AgTe2 (space group P63/mmc); r2SCAN+rVV10; resistivity–mean free path product along the worst axis: 22.0 ×10⁻¹⁶ Ω m²
Pd2Pt3Cu3 (space group C2/m, No. 12); DFT (r2SCAN); resistivity–mean free path product along the worst axis: 12.5 ×10⁻¹⁶ Ω m²
La4IrGa3 (space group Pmm2, No. 25); DFT (r2SCAN); resistivity–mean free path product along the worst axis: 34.8 ×10⁻¹⁶ Ω m²
MnPd7Ge2 (space group I4/mmm, No. 139); DFT (r2SCAN); resistivity–mean free path product along the worst axis: 29.3 ×10⁻¹⁶ Ω m²